First-principles data

Within r²SCAN+rVV10, a (001) slab of V2Mo2O11 [C2] is found to have a VBM depth below vacuum (semi-local functional) of 8.21 eV and a surface electron affinity at the semilocal level of 6.70 eV. Within r2SCAN meta-GGA, a (110) slab of ScGaN2 [Pmc21] (atoms: as cut) is found to have a VBM depth below vacuum (semi-local functional) of 5.04 eV and a surface electron affinity at the semilocal level of 2.15 eV. Within r²SCAN+rVV10, a (101) slab of GdBiSe3 [Pnma] (against: GaAs) is found to have a VBM depth below vacuum (semi-local functional) of 5.95 eV and a surface electron affinity at the semilocal level of 4.33 eV. Within r²SCAN+rVV10, the (0001) surface of Li2MgO2 [P-3m1] is found to have a VBM depth below vacuum (semi-local functional) of 3.67 eV and a surface electron affinity at the semilocal level of -2.25 eV. A (132) slab of HgZn4SeS4 [I-4] was studied in r²SCAN+rVV10, where its VBM depth below vacuum (semi-local functional) equals 6.16 eV and its surface electron affinity at the semilocal level equals 4.42 eV.